Computed values

* Au<sub>3</sub>SnP<sub>7</sub> (space group P2<sub>1</sub>/m, monoclinic), silicon at the phosphorus position (Si<sub>P</sub>), 4f position, fractional coordinates 0.17, 0.08, 0.83, optimal growth conditions for forming this defect: r2SCAN with HSE06 band edges formation energy ΔE<sub>f</sub> with the Fermi level at the center of the bandgap 0.27 eV
* CoTi<sub>2</sub>S<sub>4</sub> (space group C2/m, monoclinic), at 2 GPa: optB88-vdW density of states within about 0.2 eV of the Fermi energy 0.565 states/eV per atom
* UNI (space group P4/nmm, tetragonal): r2SCAN+rVV10 average Bader charge of U 2.17 e, average Bader charge of N -1.54 e, average Bader charge of I -0.63 e
* SrAl2Se4 (space group Cccm), Br on Se's site, site 8l at 0.24 0.92 0: r2SCAN+rVV10 with HSE06 band edges (remark: further charges may be stable) (+1/-1) thermodynamic transition level above the valence band edge 3.00 eV, (+1/-1) thermodynamic transition level below the conduction band edge 1.09 eV